CuAlS2 (110)/K2Se (110) interface | r2SCAN+rVV10 with HSE06 band edges | valence offset (film less substrate): 0.83 eV | conduction offset (film less substrate): 1.01 eV
BaPtGe in P213 | r2SCAN meta-GGA | formation energy: -1.02 eV per atom
LaY2O4 in Cmcm, +1.5% biaxial strain in the (001) plane | r2SCAN+SOC (remark: doubtful: the average over energy may be far from the value at the Fermi level itself, and can even change the other way) | density of states within about 0.4 eV of the Fermi level: 0.248 states/eV per atom
(101) CrAu4 surface in I4/m, terminated by Au over Au and Cr | r2SCAN meta-GGA | work function: 4.92 eV
ScFeRh2 in P4/mmm | r2SCAN meta-GGA | field gradient Vzz (Sc): 0.27 ×10²¹ V/m² | field gradient's asymmetry (Sc): 0.00 | quadrupole coupling size (Sc): 1.44 MHz | highest NQR line (Sc): 0.308 MHz | field gradient Vzz (Fe): -1.61 ×10²¹ V/m² | field gradient's asymmetry (Fe): 0.00
La2Te4O11 in C2/c | r2SCAN meta-GGA | electron Frohlich coupling: 4.46 | electron polaron binding: 218 meV | hole Frohlich coupling: 4.63 | hole polaron binding: 229 meV | mean longitudinal polar phonon: 46 meV
LiCaNp2O8 in Cm | r2SCAN+U | mean Bader basin volume (Li): 3.6 Å³ | mean Bader basin volume (Ca): 11.6 Å³ | mean Bader basin volume (Np): 14.2 Å³ | mean Bader basin volume (O): 15.1 Å³
K3OsS4 in I4/mmm | r2SCAN meta-GGA | density: 3.391 g/cm³ | mean distance to the nearest neighbour: 2.631 Å | lattice constant a: 7.676 Å | lattice constant c: 7.244 Å | mean distance from the K site to its first shell of neighbours: 3.351 Å
VMoSi in P-62m | r2SCAN meta-GGA | elastic constant (C11): 369 GPa | elastic constant (C12): 167 GPa | elastic constant (C13): 167 GPa | elastic constant (C33): 332 GPa | elastic constant (C44): 132 GPa
titanite-type CaAlSiO4F, Co-for-Al substitution | r2SCAN with HSE06 band edges (remark: further charges may be stable) | zero phonon line (electron capture at charge +1): 6.17 eV | relaxation energy (electron capture at charge +1): 0.82 eV | mean phonon energy (electron capture at charge +1): 93 meV | lower bound on the Huang Rhys factor (electron capture at charge +1): 8.8 | classical barrier to nonradiative capture (electron capture at charge +1): 8.77 eV | emission peak if radiative (electron capture at charge +1): 5.35 eV
Cu–Co–P amorphous alloy (67 at.% Cu, 22 at.% Co and 11 at.% P) | r2SCAN meta-GGA (remark: a learned potential made the glass; the alloy has partly unmixed; some cells are partly ordered) | density: 8.42 g/cm³
In2F3 in P-1 | r2SCAN meta-GGA | elastic constant (C11): 69.1 GPa | elastic constant (C12): 34.9 GPa | elastic constant (C13): 15.6 GPa | elastic constant (C22): 57.7 GPa | elastic constant (C23): 24.5 GPa | elastic constant (C33): 58.2 GPa
Tl2SrPuS4 in P2/m | HSE06 hybrid DFT | theoretical least direct gap: 1.10 eV
SrLaPt2P2 in P-3m1 | HSE06 hybrid DFT | lowest optical phonon at the zone centre (negative if imaginary): 66.41 cm⁻¹
(102) C12H10O2PbS2 surface in P21/c, terminated by a half-occupied layer of H over a half-occupied layer of H, a half-occupied layer of HC, a half-occupied layer of C, a half-occupied layer of CS, a half-occupied layer of C, a half-occupied layer of C, a half-occupied layer of O, a half-occupied layer of PbH2C2, a half-occupied layer of O, a half-occupied layer of C, a half-occupied layer of C, a half-occupied layer of CS, a half-occupied layer of C, a half-occupied layer of HC, a half-occupied layer of H, a half-occupied layer of H and H | r2SCAN+rVV10 | filled surface states above valence top: 0.23 eV | tensile surface stress averaged over directions: 0.2 N/m
SrCaAu4In2 in R-3m | r2SCAN meta-GGA | resistivity times mean free path along worst axis: 20.9 ×10⁻¹⁶ Ω m²
(10-11) alpha-IrSn4 surface, terminated by Sn over 2 Sn | r2SCAN meta-GGA | work function: 4.27 eV
LaAsSe3 in Pnma | r2SCAN meta-GGA | hole mass (along c): 0.35 m_e | hole mass (along b): 0.40 m_e | hole mass (along a): 0.47 m_e
CsVSe2 in P-1 | r2SCAN meta-GGA | density: 4.09 g/cm³ | energy above competing phases: 33 meV/atom | cohesive energy: 3.81 eV/atom
Cu3CoS4 in I-42m | r2SCAN meta-GGA | interband ε2 (0.5 eV): 39 | interband ε2 (0.75 eV): 11 | interband ε2 (1 eV): 5.3 | interband ε2 (1.25 eV): 6.9 | interband ε2 (1.5 eV): 11 | interband ε2 (2 eV): 8.4
anatase TiO2 in I41/amd, Se on O's site | DD-RSH-CAM (remark: further charges may be stable) | transition level above valence band (+2/0): 3.13 eV | transition level below conduction band (+2/0): 1.51 eV
Ce2(CN2)N2 in P-3m1 | r2SCAN meta-GGA | mean on site force constant (Ce): 242 N/m | mean on site force constant (C): 827 N/m | mean on site force constant (N): 310 N/m
Li3DySb2 in P-3m1 | r2SCAN meta-GGA | interband onset: 1.14 eV | sunlight absorbed by an opaque piece: 59 % | daylight through a 10 nm film: 31 % | width of hyperbolic range: 0.00 eV | mean interband ε2 from 800 to 2500 nm: 2.2
amorphous Ba0.7B0.3O1.15 on Si | r2SCAN with hybrid band edges (remark: a learned potential made the glass; this method failed its lab check) | electron barrier: 1.39 eV | hole barrier: 2.564 eV
Sn2OFBr in Cmme | SevenNet-l3i5 (machine-learned potential) | lowest optical phonon at the zone centre (negative if imaginary): -31.82 cm⁻¹
AgSnVO5 in C2/c, p-type carriers | r2SCAN + spin-orbit coupling (remark: The undoped crystal's own electrons and holes change the coefficient by 10 μV/K or more up to 10¹⁸ per cm³ at 900 K, and the second set's often at heavier doping and lower temperature too. Those values hang on the gap, and on giving electrons and holes the same relaxation time. r2SCAN usually makes a gap too narrow. HSE06 gives these bands a gap of 2.76 eV; The holes are so heavy that they may hop rather than move in bands, which the calculation assumes) | Seebeck coefficient at 300 K (doping 1e+18 per cm³): 774 μV/K | Seebeck coefficient at 300 K (doping 1e+19 per cm³): 576 μV/K | Seebeck coefficient at 300 K (doping 1e+20 per cm³): 377 μV/K | Seebeck coefficient at 300 K (doping 1e+21 per cm³): 176 μV/K
(31-1) Ti5Ru10Sn2Si3 surface in C2/m | r2SCAN+rVV10 (remark: may be polar) | surface energy: 2.96 J/m²
Ag3GaAl2 in Pmmn, neutral vacancy on the Ag sublattice (site 1 of 2), 24-atom cell | DFT (PBEsol) (remark: doubtful) | density of states within about 0.4 eV of the Fermi level: 0.253 states/eV per atom
Li2ReO3 in R-3c | r2SCAN meta-GGA | energy above hull: 123 meV/atom | cohesive energy: 5.05 eV/atom | density: 7.83 g/cm³ | formation energy with spin-orbit coupling: -1.836 eV/atom
NaMnCl4 in P2/c | HSE06 hybrid DFT | theoretical least direct gap: 2.60 eV
YSc2Sb in Cmcm | r2SCAN+rVV10 | log moment slope with log volume: 0.74 | hydrostatic bulk modulus: 70.9 GPa
YPd3Cu8 in P3m1 | r2SCAN meta-GGA | resistivity times mean free path along worst axis: 20.8 ×10⁻¹⁶ Ω m²